First-principles data

formula & space group & functional & magnetic moment [μB per atom] \\
\hline
CaLaFeCrO6 & Pc & r2SCAN+U & 0.00 \\
WMoO$_6$ & Amm2 & r²SCAN & 0.00 \\